DFT results

## Sc<sub>4</sub>Ni<sub>2</sub>ZnGa [R-3m]
r2SCAN meta-GGA results
unit cell volume (hexagonal axes, Z = 3): 409.9 Å³
volume per atom: 17.08 Å³

## La<sub>3</sub>HfPd<sub>12</sub> [Im-3m]
r2SCAN meta-GGA results
unit cell volume (Z = 2): 569.9 Å³

## CsAlSi<sub>2</sub>O<sub>6</sub> [C222<sub>1</sub>]
r2SCAN meta-GGA results
unit cell volume (40 atoms): 659.2 Å³

## Ga<sub>2</sub>AlSb<sub>3</sub> [Imm2]
vdW-DF-cx results
unit cell volume: 356.1 Å³
number of formula units Z: 2

## Mn<sub>2</sub>RuAl<sub>2</sub>Ga [I4mm]
r2SCAN meta-GGA results
unit cell volume (24 atoms): 327.1 Å³

## Li9NTe3 [Pm-3m]
DFT-LDA results
unit cell volume (Z = 1): 209.0 Å³

## AcCrO3 [Pm-3m]
r2SCAN+U results
unit cell volume: 61.15 Å³
number of atoms in the cell: 5

## Y13Ni6 [Im-3]
r2SCAN meta-GGA results
unit cell volume (38 atoms): 971.3 Å³

## ordered In<sub>0.6</sub>Al<sub>0.4</sub>As<sub>0.4</sub>Sb<sub>0.6</sub> [Imm2]
DFT-LDA results
unit cell volume: 580.1 Å³
number of atoms in the cell: 20

## VRuIr<sub>6</sub> [P4/mmm]
r2SCAN meta-GGA results
unit cell volume: 111.4 Å³
number of formula units Z: 1

## CaSnO3 [R-3]
PBEsol+U results
unit cell volume (hexagonal axes, Z = 6): 407.4 Å³

## AgPbAs [P4<sub>2</sub>/mmc]
DFT (PBEsol) results
unit cell volume: 163.9 Å³
number of formula units Z: 2

## NaP [P212121]
r2SCAN meta-GGA results
unit cell volume: 340.2 Å³
number of formula units Z: 8

## ZnBe<sub>3</sub>Te<sub>4</sub> [I-42m]
HSE06+D3 results
unit cell volume (16 atoms): 363.2 Å³
volume per atom: 22.70 Å³

## hcp Co [P63/mmc]
MEAM (force field) results
unit cell volume (2 atoms): 22.10 Å³
volume per atom: 11.05 Å³

## MgMn2(PO4)2 [P-1]
r2SCAN+U results
unit cell volume: 157.0 Å³
number of atoms in the cell: 13

## V<sub>2</sub>MoFe [Fm-3m]
HSE06 hybrid DFT results
unit cell volume (16 atoms): 203.4 Å³
volume per atom: 12.71 Å³

## LiZnAsO<sub>4</sub> [I-4]
DFT (PBEsol) results
unit cell volume (14 atoms): 179.8 Å³

## GaBi3Al4O12 [R3]
DFT (PBEsol) results
unit cell volume (hexagonal axes, Z = 3): 634.7 Å³

## TiAg2Al [Fm-3m]
DFT (PBEsol) results
unit cell volume (16 atoms): 257.7 Å³
volume per atom: 16.10 Å³

## hexagonal elpasolite Cs<sub>2</sub>NaAlF<sub>6</sub> [R-3m]
r2SCAN meta-GGA results
unit cell volume (hexagonal axes): 979.8 Å³
number of atoms in the cell: 60

## La<sub>3</sub>Ga<sub>2</sub>O<sub>2</sub>Br [I-4m2]
r2SCAN+rVV10 results
unit cell volume: 717.1 Å³
number of atoms in the cell: 32

## LaPdCuCd [R3m]
HSE06 hybrid DFT results
unit cell volume (hexagonal axes): 263.5 Å³
number of formula units Z: 3

## BaCaScTaO<sub>6</sub> [F-43m]
DFT-LDA results
unit cell volume (Z = 4): 519.3 Å³

## ordered Mg<sub>0.25</sub>Cd<sub>0.25</sub>Zn<sub>0.5</sub>O [Cmmm]
vdW-DF2 results
unit cell volume: 184.8 Å³
number of atoms in the cell: 16

## Ni [Im-3m]
EAM (force field) results
unit cell volume (2 atoms): 22.23 Å³

## Ti<sub>6</sub>Fe<sub>7</sub>Al<sub>16</sub> [Fm-3m]
r2SCAN meta-GGA results
unit cell volume (116 atoms): 1667 Å³

## SnMoS<sub>4</sub> [P3m1]
r2SCAN+rVV10 results
unit cell volume (6 atoms): 123.5 Å³

## Si3CGe2 [I-4m2]
DFT (PBEsol) results
unit cell volume: 205.3 Å³
number of formula units Z: 2
volume per atom: 17.11 Å³

## YbNiP [P6<sub>3</sub>/mmc]
r2SCAN meta-GGA results
unit cell volume (Z = 2): 100.4 Å³
volume per atom: 16.73 Å³

## GeSiC [Imm2]
HSE12 results
unit cell volume (12 atoms): 169.1 Å³

## Pt<sub>8</sub>In [I4/mmm]
SevenNet-0 (machine-learned potential) results
unit cell volume (Z = 2): 291.0 Å³
volume per atom: 16.16 Å³